First-principles data

| crystal | space group | method | result |
|---|---|---|---|
| NbCo3Al2 | P4/mmm | PBEsol | cell volume V (6 atoms) 72.24 Å³ |
| ZnMnO2 | I-42d, No. 122 | r²SCAN+U | unit cell volume (Z = 4) 200.2 Å³ |